Simulation summary

- NaCSO₃Cl₃·H₂O (No. 14): HSE06 hybrid DFT calculated Eg^dir 6.40 eV, calculated fundamental gap including spin–orbit effects 6.28 eV
- ZnMgTe₂ (No. 122): r²SCAN+rVV10 C11 60.4 GPa, C12 37.2 GPa, C13 37.6 GPa, C33 57.6 GPa, C44 24.8 GPa, C66 23.3 GPa
- K4(O2)6Br (Im-3): r2SCAN meta-GGA magnetic moment 0.1 μB/atom
- Ag2PF8 (C2/m): OFR2 calculated band gap 0.0 eV
- InLu gate on a-Al₂O₃: r2SCAN meta-GGA (remark: a learned potential made the glass; this method failed a lab check: effective work function on HfO₂) effective metal work function 3.49 eV
- Zr₂O₉As₂ (No. 64): r2SCAN meta-GGA bulk modulus 139 GPa
- V₂PdO₆ (No. 15), at 600 K: r2SCAN meta-GGA third-order anharmonic force in classically sampled thermal configurations as a percent of the harmonic force 21, four-phonon scattering as a percentage of all scattering of heat-carrying phonons 34, wave-like tunneling share of κL in percent 31
- MnCoO₄ (No. 26), at 300 K: r²SCAN+U+rVV10 median group velocity vg of the heat carriers in the direction of maximum thermal conductivity 4.4 km s⁻¹, τ_median of heat carriers along the axis of largest κ 16 ps
- C_Si at the ScSi(010)/Si(001) interface, 1.69×10¹⁴ per cm²: r2SCAN meta-GGA (remark: another sort of site lies lower; the Fermi level reaches a band edge; a lone dopant may differ; an idealized interface; this method failed its lab check) electron Schottky barrier height 0.20 eV, p-type Schottky barrier height 0.58 eV
- Al₉Co₂Y (No. 191): r2SCAN meta-GGA bulk modulus 100 GPa
- C15H16O2 (P21): r²SCAN+rVV10 electron effective mass for density of states calculations 6.4 m_0, Nc at 300 K 4.1e+20 cm^-3, CB1–CB2 separation 0.01 eV, hole effective mass 17 m_0, hole DOS mass mdh 19 m_0, effective DOS Nv (T = 300 K) 2.1e+21 cm^-3
- strontium vanadate chlorapatite (Sr₅V₃O₁₂Cl): r2SCAN meta-GGA electron effective mass for density of states calculations 15 m_0, Nc at 300 K 1.5e+21 cm^-3, CB1–CB2 separation 0.00 eV, hole effective mass 17 m_0, hole DOS mass mdh 16 m_0, effective DOS Nv (T = 300 K) 1.7e+21 cm^-3
- a-La₂₀Al₂₀O₆₀ (at.%), C(Al): HSE06 hybrid DFT (remark: this method failed its lab check; a learned potential made the glass) site-to-site standard deviation of the ε(+1/0) transition level relative to the valence band maximum 0.23 eV, site-to-site standard deviation of the ε(0/-1) transition level relative to the valence band maximum 0.35 eV, site-to-site standard deviation of the ε(+1/-1) transition level relative to the valence band maximum 0.25 eV
- La₂NCl (No. 166): HSE06 hybrid DFT density of states within about 0.2 eV of the Fermi energy 0.244 states/eV per atom, average Fermi velocity 4.573 10⁵ m/s, arithmetic mean of the Voigt and Reuss shear moduli 38.53 GPa, VRH-averaged elastic modulus E 98.19 GPa, C11 125.0 GPa, C12 47.01 GPa
- Cu₄Ni₃Co (No. 42): EAM (force field) average volume per atom 12 Å3/atom
- Mn₂LaPN (No. 63): r2SCAN meta-GGA d ln M/d ln V 0.82, B 107 GPa
- YCa₁₄Sr (No. 38): r2SCAN meta-GGA Ca–Ca nearest-neighbor distance 3.86 angstrom, first-neighbor distance r(Ca–Y) 3.88 angstrom, first-neighbor distance r(Sr–Ca) 3.91 angstrom
- Zr₄PrLa₃O₁₄ (No. 166): r2SCAN meta-GGA electron effective mass for density of states calculations 1.1 m_0, Nc at 300 K 2.8e+19 cm^-3, CB1–CB2 separation 0.54 eV, hole effective mass 1.8 m_0, hole DOS mass mdh 6.1 m_0, effective DOS Nv (T = 300 K) 3.7e+20 cm^-3
- C14 Al₂Hf, (101̄1) slab, a half layer of Hf termination above 2 Al: r2SCAN meta-GGA E_vac − EF 4.0 eV
- Mn₂TiCrTa₂ (No. 12): r²SCAN+rVV10 (remark: doubtful) density of states within about 0.2 eV of the Fermi energy 0.632 states/eV per atom, spin polarization near EF 36.63 %, largest atomic spin magnetic moment 2.325 μ_B
- NiCoPt (No. 156): PBEsol+DMFT long-time d-shell moment in the paramagnet (maximum over sites) 1.412 μ_B, maximum instantaneous local moment of a d shell 1.828 μ_B, m*/m_band 2.889
- AgPt₉Ta₂ (No. 123): r2SCAN meta-GGA shear modulus 93.2 GPa, Young's modulus of elasticity 249 GPa, Poisson's ratio ν 0.33, calculated density 19.7 g cm⁻³, B 251 GPa, universal elastic anisotropy index 0.38
- FeAl₂O₄ (iron(II) aluminate) (No. 141): HSE06 hybrid DFT calculated Eg^dir 3.72 eV
- CuBe2GaS4 (I-42m), (101) surface, ending in half a plane of Cu over S, from the bulk band edges: HSE06 hybrid DFT surface ionization potential (IP) 6.2 eV
- CuMg30VO32 (Pmmm): r²SCAN+U number of electrons in occupied 3d states per Cu atom 9.9, normalized first moment of the occupied Cu 3d projected density of states about the VBM -0.84 eV, number of electrons in occupied 3d states per V atom 3.2, normalized first moment of the occupied V 3d projected density of states about the VBM -3.76 eV, number of electrons in occupied 2p states per O atom 5.5, normalized first moment of the occupied O 2p projected density of states about the VBM -5.30 eV
- cubic scandium(III) oxide, (Mg(Sc) + Mg(Sc)) complex: HSE06 hybrid DFT (0/2-) thermodynamic transition level above the valence band edge 1.37 eV, (0/2-) thermodynamic transition level below the conduction band edge 4.33 eV
- a-Sn₈As₁₈Sb₁₁Se₆₃ (at.%): r²SCAN+rVV10 (remark: a learned potential made the glass) mass density (ρ) 4.800 g cm⁻³, Young's modulus of elasticity 17.811 GPa, mean bond distance 2.532 angstrom, formation energy per atom -0.139 eV atom⁻¹
- CaBa₄Te₅ (No. 166): r2SCAN meta-GGA minimum optical phonon frequency ω_min at the Γ point (imaginary modes negative) 35.21 1/cm, isotropic average of the lattice thermal conductivity tensor at 300 K 3.283 W/mK, κL (⊥ c, 300 K) 3.279 W/mK, lattice thermal conductivity in the c direction at 300 K 3.290 W/mK, isotopically pure lattice thermal conductivity κ_pure at 300 K, averaged over x, y and z 3.341 W/mK
- ZnSnGe₂O₆ (No. 146), R3 order with 58% unlike pairs: HSE06 hybrid DFT calculated band gap 1.8 eV
- Cs₂V₂O₉P₂ (No. 2): r²SCAN+U first-neighbor distance r(P–O) 1.49 angstrom, first-neighbor distance r(V–O) 1.81 angstrom, first-neighbor distance r(Cs–O) 2.97 angstrom
- ZrS2 (P63mc): r²SCAN+rVV10 and r²SCAN electron Fröhlich parameter αe 1.88, conduction-band polaron binding energy 72 meV, polaron effective mass m*p (electron) 1.4 m_0, hole–LO-phonon Fröhlich coupling αh 1.75, Eb (hole polaron) 71 meV, effective mass of the hole polaron 1.4 m_0
- Zr₂Se₂S (No. 12): r2SCAN meta-GGA (remark: metallic, and in good metals electrons carry most of the heat) Pugh's ductility index (B/G) 1.76, longitudinal acoustic velocity 4.95 km s⁻¹, transverse wave speed cT 2.81 km s⁻¹, average sound speed v_avg 3.12 km s⁻¹, characteristic Debye temperature Θ 331 K, minimum lattice thermal conductivity 0.74 W/mK